Simulation summary

IrF5 in Cmcm | DFT-PBE | site magnetic moment (max.): 0.82 μ_B | magnetisation μ_0M: 0.00 T | ferromagnetic stabilization energy relative to the lowest competing magnetic order: -12 meV per magnetic atom